{"formula": "orthorhombic NiBa₂Ge₂ (130)", "sg": "Cmmm, No. 65", "case": "no spin", "xc": "DFT-r2SCAN", "work function [eV]": 2.17}
{"formula": "monoclinic Sb₂As", "sg": "C2/m, No. 12", "xc": "r²SCAN+rVV10", "average Bader charge of Sb [e]": 0.18, "average Bader charge of As [e]": -0.37}
{"formula": "MnCr3P6Te2O24", "sg": "P1", "xc": "r²SCAN+U", "number of 3d electrons per manganese atom in filled states": 5.2, "Mn 3d-band center vs. VBM (occupied states) [eV]": -1.87, "number of 3d electrons per chromium atom in filled states": 4.0, "Cr 3d-band center vs. VBM (occupied states) [eV]": -2.88, "number of 3p electrons per phosphorus atom in filled states": 1.0, "P 3p-band center vs. VBM (occupied states) [eV]": -6.24}
{"formula": "monoclinic NiCaBa", "sg": "P2₁/m, No. 11", "case": "+2% uniaxial strain along [100], other dimensions held", "xc": "DFT-PBEsol", "calculated VBM–CBM gap [eV]": 0.00}
{"formula": "Zn5SeS4", "sg": "P3m1", "case": "holes", "xc": "r²SCAN with spin–orbit coupling", "Seebeck coefficient (1e+18 cm⁻³ doping, 900 K) [μV/K]": 576, "Seebeck coefficient (1e+19 cm⁻³ doping, 900 K) [μV/K]": 381, "Seebeck coefficient (1e+20 cm⁻³ doping, 900 K) [μV/K]": 206, "Seebeck coefficient (1e+21 cm⁻³ doping, 900 K) [μV/K]": 73}
{"formula": "monoclinic Mn₃KCs₂F₁₂", "sg": "C2/c, No. 15", "xc": "r²SCAN+U and HSE06", "wavenumber of the most intense infrared band [cm⁻¹]": 624, "intensity of the strongest infrared line [km/mol]": 729, "summed IR intensity ΣI_IR [km/mol]": 4458, "highest LO frequency of the IR-active modes [cm⁻¹]": 694}
{"formula": "kesterite SnZnAg₂Te₄", "xc": "HSE06 with spin–orbit coupling", "thermoelectric power of the undoped crystal parallel to the a axis at 600 K [μV/K]": -314, "thermoelectric power of the undoped crystal parallel to the a axis at 900 K [μV/K]": -159, "intrinsic c-axis thermopower at 600 K [μV/K]": -262, "intrinsic c-axis thermopower at 900 K [μV/K]": -76}
{"formula": "orthorhombic PtSi₂", "sg": "Pnnm, No. 58", "xc": "DFT-r2SCAN", "ΔSC [meV]": 0.062, "λL [nm]": 58, "ξ [nm]": 1300, "Sommerfeld constant γ including the electron-phonon factor (1 + λ) [mJ/(K² mol of formula units)]": 3.5, "total density of states at EF (spin up + spin down) [per eV per atom]": 0.34, "free-carrier plasma frequency [eV]": 4.1}
{"formula": "monoclinic SnGe₄O₉", "sg": "C2, No. 5", "xc": "DFT-r2SCAN", "calculated dE_g^dir/d ln V [eV]": 1.79, "bulk modulus under hydrostatic loading [GPa]": 96.6}
{"formula": "cubic Al₂Nb₃C", "sg": "P4₁32, No. 213", "case": "Zn_Al defect, 1 in 8", "xc": "DFT-r2SCAN", "substitution energy [eV]": 0.34}
{"formula": "orthorhombic AlSc₂Si", "sg": "Amm2, No. 38", "xc": "DFT-r2SCAN", "formation energy [eV per atom]": -0.66}
{"formula": "germanium-tellurium-selenium glass (16 at.% Ge, 9 at.% Te and 75 at.% Se)", "xc": "r²SCAN+rVV10", "remark": "a learned potential made the glass", "constant-volume specific heat (harmonic approximation, 500 K) [J/(g K)]": 0.297, "constant-volume specific heat (harmonic approximation, 600 K) [J/(g K)]": 0.299}
{"formula": "tetragonal Ga₂ZnSiAs₄", "sg": "I4̄2m, No. 121", "xc": "r²SCAN with spin–orbit coupling", "intrinsic Seebeck coefficient at 600 K with DOS scattering [μV/K]": -838, "intrinsic Seebeck coefficient at 900 K with DOS scattering [μV/K]": -568}
{"formula": "chalcopyrite copper gallium diselenide", "case": "+2.25% biaxial strain in the (110) plane", "xc": "DFT-r2SCAN", "lowest zone-center optical phonon frequency (negative if imaginary) [cm⁻¹]": 65.88}
{"formula": "orthorhombic nickel trialuminide", "sg": "Pmmm, No. 47", "xc": "DFT-PBEsol", "lowest zone-center optical phonon frequency (negative if imaginary) [cm⁻¹]": 134.4}
{"formula": "orthorhombic AuRbPo", "sg": "Pmma, No. 51", "xc": "r²SCAN+rVV10 shifted to the HSE06 gap", "n∞": 2.87, "high-frequency relative permittivity": 8.27, "589 nm refractive index": 3.68, "long-wavelength birefringence": 1.102, "birefringence at 589 nm": 2.182, "optical absorption edge at 1 μm⁻¹ (direct transitions only) [eV]": 1.61}